Computed values

| Crystal | Space group | Case | Theory | Strain-induced change in total energy [meV atom⁻¹] | Average of the two in-plane principal stresses (tension taken as positive) [GPa] |
|---|---|---|---|---|---|
| Sr2HfRuO6 | I4/m | +2% biaxial strain in the (100) plane | MACE-MPA-0 (machine-learned potential) | 8.461 | 5.033 |